Calculated properties

We ran HSE06, with r²SCAN's spin-orbit correction on YInN$_2$ (Pnma) (wavelength: 248, thickness: 2000, diameter: 80, bias: 5, gap: HSE06, bands: semilocal, permittivity: 12.3) (remark: with an input set by hand) and found that its computed absorber energy bandgap (E$_g$) in the photodiode is 1.73 eV.